When tetragonal CrO₆SbTi (P4₂nm, #102) is calculated with r2SCAN+U, the vibrational Helmholtz free energy at 50 K is 77 meV atom⁻¹, the vibrational Helmholtz free energy at 100 K is 76 meV atom⁻¹, the vibrational Helmholtz free energy at 200 K is 70 meV atom⁻¹, the vibrational Helmholtz free energy at 298 K is 58 meV atom⁻¹, the vibrational Helmholtz free energy at 600 K is -13 meV atom⁻¹ and the vibrational Helmholtz free energy at 1000 K is -162 meV atom⁻¹.
We ran r2SCAN+rVV10 on rhombohedral AsCaLaTe (R3m, #160) and found that its vibrational Helmholtz free energy at 50 K is 23 meV atom⁻¹, its vibrational Helmholtz free energy at 100 K is 17 meV atom⁻¹, its vibrational Helmholtz free energy at 200 K is -7 meV atom⁻¹, its vibrational Helmholtz free energy at 298 K is -42 meV atom⁻¹, its vibrational Helmholtz free energy at 600 K is -195 meV atom⁻¹ and its vibrational Helmholtz free energy at 1000 K is -459 meV atom⁻¹.
We ran r2SCAN+rVV10 on rhombohedral ordered CdSe₀.₂S₀.₈ (R3m, #160) and found that its vibrational Helmholtz free energy at 50 K is 29 meV atom⁻¹, its vibrational Helmholtz free energy at 100 K is 23 meV atom⁻¹, its vibrational Helmholtz free energy at 200 K is 0.0 meV atom⁻¹, its vibrational Helmholtz free energy at 298 K is -34 meV atom⁻¹, its vibrational Helmholtz free energy at 600 K is -182 meV atom⁻¹ and its vibrational Helmholtz free energy at 1000 K is -436 meV atom⁻¹.
We ran r²SCAN on trigonal B₂FO₄Sb (P3₂, #145) and found that its vibrational Helmholtz free energy at 50 K is 102 meV atom⁻¹, its vibrational Helmholtz free energy at 100 K is 101 meV atom⁻¹, its vibrational Helmholtz free energy at 200 K is 94 meV atom⁻¹, its vibrational Helmholtz free energy at 298 K is 82 meV atom⁻¹, its vibrational Helmholtz free energy at 600 K is 17 meV atom⁻¹ and its vibrational Helmholtz free energy at 1000 K is -120 meV atom⁻¹.
When melilite-type Be₂Dy₂GeO₇ is calculated with r²SCAN, the vibrational Helmholtz free energy at 50 K is 83 meV atom⁻¹, the vibrational Helmholtz free energy at 100 K is 82 meV atom⁻¹, the vibrational Helmholtz free energy at 200 K is 74 meV atom⁻¹, the vibrational Helmholtz free energy at 298 K is 60 meV atom⁻¹, the vibrational Helmholtz free energy at 600 K is -14 meV atom⁻¹ and the vibrational Helmholtz free energy at 1000 K is -166 meV atom⁻¹.
When Nd2(C3H2O6)3·6H2O (R32) is calculated with r2SCAN+rVV10, the vibrational Helmholtz free energy at 50 K is 177 meV atom⁻¹, the vibrational Helmholtz free energy at 100 K is 176 meV atom⁻¹, the vibrational Helmholtz free energy at 200 K is 170 meV atom⁻¹, the vibrational Helmholtz free energy at 298 K is 159 meV atom⁻¹, the vibrational Helmholtz free energy at 600 K is 101 meV atom⁻¹ and the vibrational Helmholtz free energy at 1000 K is -16 meV atom⁻¹.
When orthorhombic K₂PtS₂ (Immm, #71) is calculated with r²SCAN, the vibrational Helmholtz free energy at 50 K is 31 meV atom⁻¹, the vibrational Helmholtz free energy at 100 K is 26 meV atom⁻¹, the vibrational Helmholtz free energy at 200 K is 6 meV atom⁻¹, the vibrational Helmholtz free energy at 298 K is -26 meV atom⁻¹, the vibrational Helmholtz free energy at 600 K is -164 meV atom⁻¹ and the vibrational Helmholtz free energy at 1000 K is -407 meV atom⁻¹.
We ran r²SCAN on orthorhombic Cs₂O₃Zr (Cmcm, #63) and found that its vibrational Helmholtz free energy at 50 K is 44 meV atom⁻¹, its vibrational Helmholtz free energy at 100 K is 38 meV atom⁻¹, its vibrational Helmholtz free energy at 200 K is 18 meV atom⁻¹, its vibrational Helmholtz free energy at 298 K is -12 meV atom⁻¹, its vibrational Helmholtz free energy at 600 K is -143 meV atom⁻¹ and its vibrational Helmholtz free energy at 1000 K is -374 meV atom⁻¹.
When monoclinic BaO₂Sn (P2₁/c, #14) is calculated with r²SCAN, the vibrational Helmholtz free energy at 50 K is 40 meV atom⁻¹, the vibrational Helmholtz free energy at 100 K is 36 meV atom⁻¹, the vibrational Helmholtz free energy at 200 K is 17 meV atom⁻¹, the vibrational Helmholtz free energy at 298 K is -12 meV atom⁻¹, the vibrational Helmholtz free energy at 600 K is -140 meV atom⁻¹ and the vibrational Helmholtz free energy at 1000 K is -369 meV atom⁻¹.
We ran r²SCAN on triclinic Al₂CdS₃Se (P1, #1) and found that its vibrational Helmholtz free energy at 50 K is 44 meV atom⁻¹, its vibrational Helmholtz free energy at 100 K is 40 meV atom⁻¹, its vibrational Helmholtz free energy at 200 K is 25 meV atom⁻¹, its vibrational Helmholtz free energy at 600 K is -118 meV atom⁻¹ and its vibrational Helmholtz free energy at 1000 K is -332 meV atom⁻¹.
When HfV4S8 (P63/mmc) is calculated with r²SCAN, the vibrational Helmholtz free energy at 50 K is 49 meV atom⁻¹, the vibrational Helmholtz free energy at 100 K is 47 meV atom⁻¹, the vibrational Helmholtz free energy at 200 K is 37 meV atom⁻¹, the vibrational Helmholtz free energy at 298 K is 17 meV atom⁻¹, the vibrational Helmholtz free energy at 600 K is -83 meV atom⁻¹ and the vibrational Helmholtz free energy at 1000 K is -273 meV atom⁻¹.
When cubic ordered Hg₀.₇₅Zn₀.₂₅S (P4̄3m, #215) is calculated with r2SCAN+rVV10, the vibrational Helmholtz free energy at 50 K is 28 meV atom⁻¹, the vibrational Helmholtz free energy at 100 K is 21 meV atom⁻¹, the vibrational Helmholtz free energy at 200 K is -6 meV atom⁻¹, the vibrational Helmholtz free energy at 298 K is -43 meV atom⁻¹, the vibrational Helmholtz free energy at 600 K is -200 meV atom⁻¹ and the vibrational Helmholtz free energy at 1000 K is -466 meV atom⁻¹.
We ran r2SCAN+rVV10 on triclinic ordered Sb₂Se₀.₇₅S₂.₂₅ (P1̄, #2) and found that its vibrational Helmholtz free energy at 50 K is 28 meV atom⁻¹, its vibrational Helmholtz free energy at 100 K is 22 meV atom⁻¹, its vibrational Helmholtz free energy at 200 K is -1 meV atom⁻¹, its vibrational Helmholtz free energy at 298 K is -34 meV atom⁻¹, its vibrational Helmholtz free energy at 600 K is -181 meV atom⁻¹ and its vibrational Helmholtz free energy at 1000 K is -435 meV atom⁻¹.
We ran r²SCAN on BiZnInS4 (Imma) and found that its vibrational Helmholtz free energy at 50 K is 31 meV atom⁻¹, its vibrational Helmholtz free energy at 100 K is 27 meV atom⁻¹, its vibrational Helmholtz free energy at 200 K is 7 meV atom⁻¹, its vibrational Helmholtz free energy at 298 K is -24 meV atom⁻¹, its vibrational Helmholtz free energy at 600 K is -161 meV atom⁻¹ and its vibrational Helmholtz free energy at 1000 K is -401 meV atom⁻¹.
When CdZnSeS (P3m1) is calculated with r²SCAN, the vibrational Helmholtz free energy at 50 K is 28 meV atom⁻¹, the vibrational Helmholtz free energy at 100 K is 23 meV atom⁻¹, the vibrational Helmholtz free energy at 200 K is 1 meV atom⁻¹, the vibrational Helmholtz free energy at 298 K is -33 meV atom⁻¹, the vibrational Helmholtz free energy at 600 K is -177 meV atom⁻¹ and the vibrational Helmholtz free energy at 1000 K is -429 meV atom⁻¹.
We ran r²SCAN on orthorhombic BiO₆Rh₃ (Cmmm, #65) and found that its vibrational Helmholtz free energy at 50 K is 68 meV atom⁻¹, its vibrational Helmholtz free energy at 100 K is 67 meV atom⁻¹, its vibrational Helmholtz free energy at 200 K is 58 meV atom⁻¹, its vibrational Helmholtz free energy at 298 K is 42 meV atom⁻¹, its vibrational Helmholtz free energy at 600 K is -41 meV atom⁻¹ and its vibrational Helmholtz free energy at 1000 K is -208 meV atom⁻¹.
We ran r²SCAN on orthorhombic F₅KNaNbO (Pna2₁, #33) and found that its vibrational Helmholtz free energy at 50 K is 50 meV atom⁻¹, its vibrational Helmholtz free energy at 100 K is 47 meV atom⁻¹, its vibrational Helmholtz free energy at 200 K is 32 meV atom⁻¹, its vibrational Helmholtz free energy at 298 K is 8 meV atom⁻¹, its vibrational Helmholtz free energy at 600 K is -105 meV atom⁻¹ and its vibrational Helmholtz free energy at 1000 K is -311 meV atom⁻¹.
We ran r²SCAN on orthorhombic FOY (Pnma, #62) and found that its vibrational Helmholtz free energy at 50 K is 56 meV atom⁻¹, its vibrational Helmholtz free energy at 100 K is 55 meV atom⁻¹, its vibrational Helmholtz free energy at 200 K is 46 meV atom⁻¹, its vibrational Helmholtz free energy at 298 K is 28 meV atom⁻¹, its vibrational Helmholtz free energy at 600 K is -63 meV atom⁻¹ and its vibrational Helmholtz free energy at 1000 K is -242 meV atom⁻¹.
When tetragonal Ba₂CuHgO₄ (P4/mmm, #123) is calculated with r²SCAN, the vibrational Helmholtz free energy at 50 K is 43 meV atom⁻¹, the vibrational Helmholtz free energy at 100 K is 39 meV atom⁻¹, the vibrational Helmholtz free energy at 200 K is 22 meV atom⁻¹, the vibrational Helmholtz free energy at 298 K is -6 meV atom⁻¹, the vibrational Helmholtz free energy at 600 K is -129 meV atom⁻¹ and the vibrational Helmholtz free energy at 1000 K is -350 meV atom⁻¹.
When V2Si2O7 (P-1) is calculated with r2SCAN+U, the vibrational Helmholtz free energy at 50 K is 90 meV atom⁻¹, the vibrational Helmholtz free energy at 100 K is 89 meV atom⁻¹, the vibrational Helmholtz free energy at 200 K is 84 meV atom⁻¹, the vibrational Helmholtz free energy at 298 K is 72 meV atom⁻¹, the vibrational Helmholtz free energy at 600 K is 4 meV atom⁻¹ and the vibrational Helmholtz free energy at 1000 K is -137 meV atom⁻¹.
When hexagonal AsBaLi (P6̄m2, #187) is calculated with r2SCAN+rVV10, the vibrational Helmholtz free energy at 50 K is 32 meV atom⁻¹, the vibrational Helmholtz free energy at 100 K is 27 meV atom⁻¹, the vibrational Helmholtz free energy at 200 K is 6 meV atom⁻¹, the vibrational Helmholtz free energy at 298 K is -26 meV atom⁻¹, the vibrational Helmholtz free energy at 600 K is -166 meV atom⁻¹ and the vibrational Helmholtz free energy at 1000 K is -411 meV atom⁻¹.
When hexagonal Rh₂Th (P6₃/mmc, #194) is calculated with r²SCAN, the vibrational Helmholtz free energy at 50 K is 17 meV atom⁻¹, the vibrational Helmholtz free energy at 100 K is 10 meV atom⁻¹, the vibrational Helmholtz free energy at 200 K is -19 meV atom⁻¹, the vibrational Helmholtz free energy at 298 K is -61 meV atom⁻¹, the vibrational Helmholtz free energy at 600 K is -232 meV atom⁻¹ and the vibrational Helmholtz free energy at 1000 K is -519 meV atom⁻¹.
When trigonal Al₁₂CaO₂₇Si₄ (P3̄, #147) is calculated with r²SCAN, the vibrational Helmholtz free energy at 50 K is 95 meV atom⁻¹, the vibrational Helmholtz free energy at 100 K is 95 meV atom⁻¹, the vibrational Helmholtz free energy at 200 K is 91 meV atom⁻¹, the vibrational Helmholtz free energy at 298 K is 83 meV atom⁻¹, the vibrational Helmholtz free energy at 600 K is 27 meV atom⁻¹ and the vibrational Helmholtz free energy at 1000 K is -99 meV atom⁻¹.
We ran r²SCAN on monoclinic La₂LiO₆Ru (P2₁/c, #14) and found that its vibrational Helmholtz free energy at 50 K is 60 meV atom⁻¹, its vibrational Helmholtz free energy at 100 K is 58 meV atom⁻¹, its vibrational Helmholtz free energy at 200 K is 48 meV atom⁻¹, its vibrational Helmholtz free energy at 298 K is 29 meV atom⁻¹, its vibrational Helmholtz free energy at 600 K is -64 meV atom⁻¹ and its vibrational Helmholtz free energy at 1000 K is -243 meV atom⁻¹.